Compound  Space group  Functional  Unit cell volume [Å³]  Number of formula units Z  Volume per atom [Å³]
monoclinic GeSiO₄  Pc  DFT (PBEsol)  183.1  2  15.26